Computed values

monoclinic La6Sb2Te3S (space group C2/m); r2SCAN+rVV10; quadrupole coupling size (S): 2.26 MHz; highest NQR line (S): 1.13 MHz
Mn(BF4)2 (space group C2/m); r2SCAN+U+rVV10; quadrupole coupling size (B): 0.600 MHz; highest NQR line (B): 0.302 MHz
LaZrIr2Al (space group I-4m2); r2SCAN meta-GGA; quadrupole coupling size (Zr): 26.3 MHz; highest NQR line (Zr): 7.89 MHz; field gradient Vzz (Al): 0.25 ×10²¹ V/m²; field gradient's asymmetry (Al): 0.00; quadrupole coupling size (Al): 0.892 MHz; highest NQR line (Al): 0.268 MHz
CsGeI2Br (space group Cm); r2SCAN+rVV10; quadrupole coupling size (Ge): 10.2 MHz; highest NQR line (Ge): 1.70 MHz; field gradient Vzz (I): 44.3 ×10²¹ V/m²; field gradient's asymmetry (I): 0.03; quadrupole coupling size (I): 737 MHz; highest NQR line (I): 221 MHz
trigonal C6H18ClN3O7S (space group P31c); r2SCAN+rVV10; quadrupole coupling size (S): 1.72 MHz; highest NQR line (S): 0.860 MHz; field gradient Vzz (Cl): -0.71 ×10²¹ V/m²; field gradient's asymmetry (Cl): 0.00; quadrupole coupling size (Cl): 1.40 MHz; highest NQR line (Cl): 0.700 MHz
monoclinic C6H4ClIO (space group P21/c); r2SCAN+rVV10; quadrupole coupling size (I): 1914 MHz; highest NQR line (I): 574 MHz; field gradient Vzz (Cl): 36.2 ×10²¹ V/m²; field gradient's asymmetry (Cl): 0.12; quadrupole coupling size (Cl): 71.5 MHz; highest NQR line (Cl): 35.8 MHz
tetragonal Rb2ReBr5F (space group I4mm); r2SCAN+rVV10; quadrupole coupling size (Re): 721 MHz; highest NQR line (Re): 216 MHz; field gradient Vzz (F): 11.2 ×10²¹ V/m²; field gradient's asymmetry (F): 0.00
hexagonal ordered PdIn0.5Ga0.5 (space group P63/mmc); r2SCAN meta-GGA; quadrupole coupling size (In): 53.2 MHz; highest NQR line (In): 8.87 MHz; field gradient Vzz (Ga): 10.6 ×10²¹ V/m²; field gradient's asymmetry (Ga): 0.00; quadrupole coupling size (Ga): 43.9 MHz; highest NQR line (Ga): 21.9 MHz
trigonal YAgAu2Al2 (space group P-3m1); r2SCAN meta-GGA; quadrupole coupling size (Al): 7.57 MHz; highest NQR line (Al): 2.27 MHz
rhombohedral SrCu2Zn (space group R3m); r2SCAN meta-GGA; quadrupole coupling size (Zn): 24.3 MHz; highest NQR line (Zn): 7.30 MHz
trigonal BiRu2O6 (space group P-31m); r2SCAN meta-GGA; quadrupole coupling size (Ru): 32.2 MHz; highest NQR line (Ru): 9.65 MHz; field gradient Vzz (O): -5.96 ×10²¹ V/m²; field gradient's asymmetry (O): 0.12; quadrupole coupling size (O): 3.69 MHz; highest NQR line (O): 1.10 MHz
cubic NbMn4In (space group F-43m); r2SCAN meta-GGA; quadrupole coupling size (Mn): 32.8 MHz; highest NQR line (Mn): 9.24 MHz; field gradient Vzz (In): -1.34 ×10²¹ V/m²; field gradient's asymmetry (In): 0.00; quadrupole coupling size (In): 25.0 MHz; highest NQR line (In): 4.17 MHz